Computed values

| Formula | Space group | Theory | Remark | Highest Γ-point phonon frequency [cm^-1] |
|---|---|---|---|---|
| In1 O4 Sr2 | I4/mmm | r²SCAN | without LO-TO splitting | 700 |
| Al2 In1 N1 P2 | Imm2 | GGA-PBEsol | without LO-TO splitting | 706 |